Simulation summary

- ScAl13As14 (#146): r2SCAN+rVV10 cell volume (hexagonal axes) 1940 Å³, number of formula units Z 3, volume per atom 23.10 Å³
- hafnium monosilicide (HfSi) (#63): PET-OMAD-S (machine-learned potential) unit cell volume 133.7 Å³, number of atoms in the cell 8
- ScAl2N3 (#156): DFT (PBEsol) unit cell volume 70.22 Å³, number of formula units Z 1
- Cu2GeSiHI3 (#156): HSE06+D3 conventional cell volume 193.5 Å³, number of formula units Z 1
- Heusler ZrAu2In (#225): WC volume of the conventional unit cell 304.7 Å³, number of formula units Z 4
- FeCoNi2 (#25): DFT (PBEsol) unit-cell volume 126.8 Å³, number of formula units Z 3, volume per atom 10.57 Å³
- cubic columbium carbide: SCAN unit cell volume (8 atoms) 89.10 Å³
- GdKS2 (#166): DFT (PBEsol) cell volume (hexagonal axes, 12 atoms) 307.4 Å³, volume per atom 25.62 Å³
- Sc2Ni2Cu (#127): DFT (r2SCAN) unit-cell volume 153.6 Å³, number of atoms in the cell 10
- Cs2AgTaS4 (P-1): r2SCAN+rVV10 cell volume (Z = 2) 481.1 Å³, volume per atom 30.07 Å³
- Ge4Te3Se (#160): DFT (PBEsol) unit cell volume (hexagonal axes) 608.4 Å³, number of atoms in the cell 24
- PtPdCo2Ni2 (#44): AM05 cell volume 142.8 Å³, number of formula units Z 2